Computed values

According to r²SCAN+SOC, electrons in WSe2 (P63mc) (remark: The undoped crystal's own electrons and holes change the coefficient by 10 μV/K or more up to 10¹⁸ per cm³ at 900 K, and the second set's often at heavier doping and lower temperature too. Those values hang on the gap, and on giving electrons and holes the same relaxation time. r2SCAN usually makes a gap too narrow. HSE06 gives these bands a gap of 1.46 eV) has a Seebeck coefficient at 300 K (doping 1e+18 per cm³) of -571 μV/K, a Seebeck coefficient at 300 K (doping 1e+19 per cm³) of -374 μV/K, a Seebeck coefficient at 300 K (doping 1e+20 per cm³) of -186 μV/K and a Seebeck coefficient at 300 K (doping 1e+21 per cm³) of -70 μV/K.

According to r²SCAN+SOC, conduction electrons in N₃TaZn₂ (#36) has a Seebeck coefficient at 300 K (doping 1e+18 per cm³) of -476 μV/K, a Seebeck coefficient at 300 K (doping 1e+19 per cm³) of -281 μV/K, a Seebeck coefficient at 300 K (doping 1e+20 per cm³) of -113 μV/K and a Seebeck coefficient at 300 K (doping 1e+21 per cm³) of -49 μV/K.

At the HSE06+SOC level, hole carriers in lutetium carbodiimide (#167) shows a Seebeck coefficient at 300 K (doping 1e+18 per cm³) of 739 μV/K, a Seebeck coefficient at 300 K (doping 1e+19 per cm³) of 540 μV/K, a Seebeck coefficient at 300 K (doping 1e+20 per cm³) of 344 μV/K and a Seebeck coefficient at 300 K (doping 1e+21 per cm³) of 158 μV/K.

According to r²SCAN+SOC, conduction electrons in Ba₄O₁₀Ti₃ (#42) has a Seebeck coefficient at 300 K (doping 1e+18 per cm³) of -600 μV/K, a Seebeck coefficient at 300 K (doping 1e+19 per cm³) of -402 μV/K, a Seebeck coefficient at 300 K (doping 1e+20 per cm³) of -203 μV/K and a Seebeck coefficient at 300 K (doping 1e+21 per cm³) of -41 μV/K.

According to HSE06+SOC, holes in AuBr (P42/ncm) has a Seebeck coefficient at 300 K (doping 1e+18 per cm³) of 626 μV/K, a Seebeck coefficient at 300 K (doping 1e+19 per cm³) of 428 μV/K, a Seebeck coefficient at 300 K (doping 1e+20 per cm³) of 231 μV/K and a Seebeck coefficient at 300 K (doping 1e+21 per cm³) of 63 μV/K.

According to HSE06+SOC, conduction electrons in AsSbSnZn (#160) has a Seebeck coefficient at 300 K (doping 1e+18 per cm³) of -393 μV/K, a Seebeck coefficient at 300 K (doping 1e+19 per cm³) of -205 μV/K and a Seebeck coefficient at 300 K (doping 1e+20 per cm³) of -67 μV/K.

According to r²SCAN+SOC, hole carriers in AsCuHfSi (#129) (remark: The undoped crystal's own electrons and holes change the coefficient by 10 μV/K or more up to 10²¹ per cm³ at 300 K, up to 10²¹ at 600 K and up to 10²¹ at 900 K, and the second set's often at heavier doping and lower temperature too. Those values, of which some even have their sign reversed, hang on the overlap, and on giving electrons and holes the same relaxation time. r2SCAN can close a real gap) has a Seebeck coefficient at 300 K (doping 1e+18 per cm³) of -6 μV/K, a Seebeck coefficient at 300 K (doping 1e+19 per cm³) of -6 μV/K, a Seebeck coefficient at 300 K (doping 1e+20 per cm³) of -6 μV/K and a Seebeck coefficient at 300 K (doping 1e+21 per cm³) of -16 μV/K.

According to HSE06+SOC, hole carriers in LaCOB (#8) has a Seebeck coefficient at 300 K (doping 1e+18 per cm³) of 598 μV/K, a Seebeck coefficient at 300 K (doping 1e+19 per cm³) of 400 μV/K, a Seebeck coefficient at 300 K (doping 1e+20 per cm³) of 210 μV/K and a Seebeck coefficient at 300 K (doping 1e+21 per cm³) of 66 μV/K.

At the HSE06+SOC level, hole carriers in La₃N₁₁Si₆ (#100) shows a Seebeck coefficient at 300 K (doping 1e+18 per cm³) of 543 μV/K, a Seebeck coefficient at 300 K (doping 1e+19 per cm³) of 346 μV/K, a Seebeck coefficient at 300 K (doping 1e+20 per cm³) of 162 μV/K and a Seebeck coefficient at 300 K (doping 1e+21 per cm³) of 40 μV/K.

At the r²SCAN+SOC level, holes in NaYTiO4 (Pbcm) shows a Seebeck coefficient at 300 K (doping 1e+18 per cm³) of 564 μV/K, a Seebeck coefficient at 300 K (doping 1e+19 per cm³) of 367 μV/K, a Seebeck coefficient at 300 K (doping 1e+20 per cm³) of 177 μV/K and a Seebeck coefficient at 300 K (doping 1e+21 per cm³) of 93 μV/K.

At the r²SCAN+SOC level, conduction electrons in zirconium monobromide (#166) (remark: The undoped crystal's own electrons and holes change the coefficient by 10 μV/K or more up to 10²¹ per cm³ at 300 K, up to 10²¹ at 600 K and up to 10²¹ at 900 K, and the second set's often at heavier doping and lower temperature too. Those values, of which some even have their sign reversed, hang on the gap, and on giving electrons and holes the same relaxation time. r2SCAN usually makes a gap too narrow. HSE06 gives these bands a gap of 0.13 eV) shows a Seebeck coefficient at 300 K (doping 1e+20 per cm³) of -63 μV/K and a Seebeck coefficient at 300 K (doping 1e+21 per cm³) of -148 μV/K.

According to r²SCAN+SOC, conduction electrons in F₆MgPd (#148) (remark: The electrons are so heavy that they may hop rather than move in bands, which the calculation assumes) has a Seebeck coefficient at 300 K (doping 1e+18 per cm³) of -807 μV/K, a Seebeck coefficient at 300 K (doping 1e+19 per cm³) of -608 μV/K, a Seebeck coefficient at 300 K (doping 1e+20 per cm³) of -410 μV/K and a Seebeck coefficient at 300 K (doping 1e+21 per cm³) of -214 μV/K.

At the HSE06+SOC level, hole carriers in AlO₄W (#12) (remark: The holes are so heavy that they may hop rather than move in bands, which the calculation assumes) shows a Seebeck coefficient at 300 K (doping 1e+18 per cm³) of 816 μV/K, a Seebeck coefficient at 300 K (doping 1e+19 per cm³) of 618 μV/K, a Seebeck coefficient at 300 K (doping 1e+20 per cm³) of 419 μV/K and a Seebeck coefficient at 300 K (doping 1e+21 per cm³) of 219 μV/K.

At the HSE06+SOC level, hole carriers in Mg₃SSe₂ (#9) shows a Seebeck coefficient at 300 K (doping 1e+18 per cm³) of 611 μV/K, a Seebeck coefficient at 300 K (doping 1e+19 per cm³) of 415 μV/K, a Seebeck coefficient at 300 K (doping 1e+20 per cm³) of 235 μV/K and a Seebeck coefficient at 300 K (doping 1e+21 per cm³) of 93 μV/K.

At the HSE06+SOC level, hole carriers in BaBiO₆SbSr (#146) shows a Seebeck coefficient at 300 K (doping 1e+18 per cm³) of 635 μV/K, a Seebeck coefficient at 300 K (doping 1e+19 per cm³) of 438 μV/K, a Seebeck coefficient at 300 K (doping 1e+20 per cm³) of 245 μV/K and a Seebeck coefficient at 300 K (doping 1e+21 per cm³) of 78 μV/K.

At the r²SCAN+SOC level, hole carriers in S₂Sb (#12) shows a Seebeck coefficient at 300 K (doping 1e+18 per cm³) of 498 μV/K, a Seebeck coefficient at 300 K (doping 1e+19 per cm³) of 304 μV/K, a Seebeck coefficient at 300 K (doping 1e+20 per cm³) of 136 μV/K and a Seebeck coefficient at 300 K (doping 1e+21 per cm³) of 60 μV/K.